DFT results

Calculations on Al₂F₉Sc (#164) with r2SCAN yield a convex hull distance ΔE_hull of 15 meV/atom, a cohesive energy of 5.58 eV per atom and a volumetric mass density of 2.85 g/cm^3.